Calculated properties

1. S–Ga in Si (thickness 2 µm, doping 5E15 cm-3): VASP (PBE, one k-point) first trap energy level (ET − EV) 0.685 eV, depth of the last level below the conduction band edge 0.469 eV, log10 of the dark current density -16.9 A/cm²